Ag2 P2 Zr1 in P-3m1 | r2SCAN | cell volume V 92.38 Å³ | number of atoms in the cell 5
LuKO2 in R-3m | HSE06 | cell volume V (hexagonal axes) 215.8 Å³ | number of formula units Z 3
Pt3 Si8 Ta5 in Pm | r2SCAN | cell volume V (Z = 1) 241.3 Å³
Ba2 O6 Ta1 Ti1 in P4/mmm | r2SCAN | cell volume V 133.3 Å³ | number of formula units Z 1
löllingite (iron diarsenide) | SevenNet-0 (machine-learned potential) | cell volume V (Z = 2) 92.06 Å³
La4 N2 S3 in C2/c | PBEsol | cell volume V (Z = 4) 820.7 Å³
Ca1 I1 O2 Sb1 in I4mm | r2SCAN | cell volume V (Z = 2) 206.6 Å³
Al2 N1 Sn1 in P6₃/mmc | PBEsol | cell volume V 120.9 Å³ | number of atoms in the cell 8 | volume per atom 15.12 Å³
As1 Hf1 Rb1 Se1 in P4/nmm | r2SCAN | cell volume V (Z = 2) 259.2 Å³
potassium trithiostannate in P-1 | r²SCAN+rVV10 | cell volume V (Z = 2) 350.4 Å³
Cr1 F6 Rb2 Tl1 in Fm-3m | MACE-MPA-0 (machine-learned potential) | cell volume V 796.8 Å³ | number of atoms in the cell 40
LiAlF4 in C2221 | r2SCAN | cell volume V (24 atoms) 260.4 Å³ | volume per atom 10.85 Å³
Ir1 La1 in Fm-3m | PBE | cell volume V (8 atoms) 207.6 Å³
oxygen in P4₂/mnm | r²SCAN+D3(BJ)-ATM | cell volume V (4 atoms) 72.18 Å³
Ta2 W1 in P-1 | HISS | cell volume V 103.0 Å³ | number of formula units Z 2
ordered Ba₀.₅Sr₀.₅ in Cmmm | MACE-MPA-0 (machine-learned potential) | cell volume V (4 atoms) 233.3 Å³ | volume per atom 58.32 Å³
Ge3 Li4 Mg4 Se12 in Pc | r2SCAN | cell volume V 1148 Å³ | number of atoms in the cell 46
rhodium monogermanide in Pnma | r2SCAN | cell volume V 120.9 Å³ | number of atoms in the cell 8
Ca1 Fe1 La1 O4 in P4/nmm | r²SCAN+U | cell volume V (Z = 2) 183.5 Å³
Al4 Ni3 Ru1 in P4/mmm | r2SCAN | cell volume V (Z = 1) 97.52 Å³ | volume per atom 12.19 Å³
Cs3 La3 Pu1 Te8 in R-3m | r²SCAN+rVV10 | cell volume V (hexagonal axes) 2015 Å³ | number of formula units Z 3
Au2 Cr1 Ni1 in I-4m2 | PBEsol | cell volume V 115.5 Å³ | number of formula units Z 2
scheelite-type HfSiO4 in I41/a | HSEsol | cell volume V 228.0 Å³ | number of formula units Z 4
TiNb2Ga in P42/mmc | r2SCAN | cell volume V 135.0 Å³ | number of formula units Z 2
GaAl2BSb4 in Imm2 | PBEsol | cell volume V 412.7 Å³ | number of formula units Z 2 | volume per atom 25.80 Å³
Gd1 In3 O6 in R3 | r2SCAN | cell volume V (hexagonal axes, Z = 3) 400.5 Å³
C1 Ge1 Si6 in Cm | PBEsol | cell volume V (Z = 2) 286.1 Å³
ZnHfN2 in R-3m | r2SCAN | cell volume V (hexagonal axes) 133.6 Å³ | number of formula units Z 3
Al1 Sb4 Sn1 Zr10 in I422 | r2SCAN | cell volume V 700.5 Å³ | number of formula units Z 2
Bi1 Ge1 S4 Sb1 in I-4m2 | vdW-DF-C09 | cell volume V 334.9 Å³ | number of formula units Z 2 | volume per atom 23.92 Å³
ordered Sc₀.₂₅In₀.₅Al₀.₂₅N in C2/m | PBEsol | cell volume V 178.5 Å³ | number of atoms in the cell 16 | volume per atom 11.16 Å³
Pb9 Te10 in R-3m | r2SCAN | cell volume V (hexagonal axes) 1995 Å³ | number of atoms in the cell 57